According to PET-OMAD-S (machine-learned potential), Ti in Fm-3m has a cell volume V (4 atoms) of 66.66 Å³.
At the MS2 level, Zr<sub>4</sub>C<sub>3</sub>N in Pm-3m, No. 221 shows a cell volume V of 101.6 Å³ and a number of atoms in the cell of 8.
According to r2SCAN meta-GGA, KSe<sub>3</sub> in C2, No. 5 has a cell volume V of 551.3 Å³ and a number of formula units Z of 4.
At the HSE06 hybrid DFT level, Sn<sub>2</sub>HfO<sub>4</sub> in P4<sub>2</sub>/mbc, No. 135 shows a cell volume V of 485.1 Å³, a number of formula units Z of 4 and a volume per atom of 17.32 Å³.